Calculated properties

DFT-r2SCAN predicts that the H interstitial (H_i) in CaTbAl4 (F-43m) (remark: 4f moments left out) has a H binding energy (one added atom) of -0.07 eV, an effective volume of one added hydrogen atom of 2.9 Å³ and a change in the cell's net magnetic moment due to a single hydrogen interstitial of 0.00 μB.